Within r2SCAN+rVV10, Cs3InU3S8 (R-3m, no. 166) is found to have a formation energy from the elements of -1.60 eV atom⁻¹.
Within r2SCAN+U, Na2V3O7 (P-3, no. 147) is found to have a formation energy from the elements of -2.43 eV atom⁻¹.
NbW4 (C2/m, no. 12) was studied in r2SCAN, where its formation energy from the elements equals -0.05 eV atom⁻¹.
NbVCu2Si4 (P4mm, no. 99) was studied in r2SCAN, where its formation energy from the elements equals -0.38 eV atom⁻¹.